Calculated properties

Calculations on zinc-blende GaP [#216] with GFN1-xTB (tight binding) yield a unit cell volume (Z = 4) of 180.3 Å³. Calculations on Si5GeN8 [Pm] with DFT-r2SCAN yield a unit cell volume of 149.8 Å³ and a number of formula units Z of 1. With GFN1-xTB (tight binding), we obtain for rhombohedral WTi₃C₄ [#166] a unit cell volume (hexagonal axes) of 229.5 Å³ and a number of formula units Z of 3. Calculations on cubic CrKRb₂F₆ [#225] with r2SCAN+U yield a unit cell volume (40 atoms) of 684.8 Å³ and a volume per atom of 17.12 Å³. Calculations on rhombohedral Sn₂KRbO₃ [#166] with DFT-r2SCAN yield a unit cell volume (hexagonal axes, 21 atoms) of 469.1 Å³. Calculations on LiNb3O8 [P21/c] with r2SCANh yield a unit cell volume (Z = 4) of 546.2 Å³. With r2SCAN+rVV10, we obtain for monoclinic ThAg₂Na₂Se₄ [#12] a unit cell volume (Z = 2) of 444.8 Å³. Calculations on inverse perovskite InSc₃N with PET-MAD-S 1.6 (machine-learned potential) yield a unit cell volume (5 atoms) of 88.31 Å³. Calculations on Cu2ZnGeTe4 [I-42m] with PET-MAD-S 1.6 (machine-learned potential) yield a unit cell volume of 436.5 Å³ and a number of atoms in the cell of 16. With SevenNet-l3i5+D3(BJ) (machine-learned potential), we obtain for Sc2CCl2 [R-3m] a unit cell volume (hexagonal axes, 15 atoms) of 268.7 Å³. With MACE-MPA-0 (machine-learned potential), we obtain for CoPt [P4/nmm] a unit cell volume (Z = 2) of 54.20 Å³. With DFT-PBEsol, we obtain for tetragonal TaTiSe [#129] a unit cell volume of 107.4 Å³, a number of formula units Z of 2 and a volume per atom of 17.90 Å³. With DFT-PBEsol, we obtain for tetragonal Rh₂LaP₂ [#139] a unit cell volume of 169.9 Å³, a number of atoms in the cell of 10 and a volume per atom of 16.99 Å³. Calculations on tetragonal HfGeS [#129] with PET-OMAD-S (machine-learned potential) yield a unit cell volume (Z = 2) of 101.5 Å³. With r2SCAN+rVV10, we obtain for monoclinic BiTl₂SbTe₄ [#10] a unit cell volume of 272.1 Å³ and a number of formula units Z of 1. Calculations on cubic ordered Ge₀.₅Si₀.₅O₂ [#216] with SevenNet-0 (machine-learned potential) yield a unit cell volume of 459.1 Å³ and a number of atoms in the cell of 24. With DFT-r2SCAN, we obtain for Ta4AlC2P [P-6m2] a unit cell volume (Z = 1) of 111.5 Å³. Calculations on monoclinic LuY₃B₄ [#8] with DFT-HSE06 yield a unit cell volume (16 atoms) of 288.3 Å³ and a volume per atom of 18.02 Å³. Calculations on AlB2As3 [P3m1] with rSCAN yield a unit cell volume of 99.70 Å³, a number of atoms in the cell of 6 and a volume per atom of 16.62 Å³. Calculations on Mo2BC [Cmcm] with revPBE+D3 yield a unit cell volume of 160.5 Å³ and a number of formula units Z of 4. Calculations on monoclinic Cr₃In₂O₁₂ [#14] with DFT-r2SCAN yield a unit cell volume of 1076 Å³ and a number of atoms in the cell of 68. With HISS, we obtain for Ir2Si [P-62m] a unit cell volume of 122.1 Å³ and a number of formula units Z of 3. Calculations on monoclinic NpPb₂Na₃Se₆ [#12] with r2SCAN+rVV10 yield a unit cell volume of 635.5 Å³ and a number of formula units Z of 2. Calculations on rhombohedral ZnPt₃CaSr [#160] with BEEF-vdW yield a unit cell volume (hexagonal axes) of 361.6 Å³ and a number of atoms in the cell of 18.